Calculated properties

Heusler SnAg2Li was studied in DFT-r2SCAN, where its D(E_F) with spin-orbit interaction equals 0.23 per eV per atom. Within DFT-r2SCAN, ZnCuAg2Ba2F14 (space group C2/c) is found to have an elastic modulus c46 of -2.9 GPa.